HSE06, with r2SCAN's spin-orbit correction predicts that HgGa<sub>2</sub>SiAs<sub>4</sub> in I-42m, tetragonal (wavelength: 940, thickness: 600, diameter: 5, bias: 1.2, gap: HSE06, bands: hse06) has a computed absorber energy bandgap (E<sub>g</sub>) in the photodiode of 0.82 eV.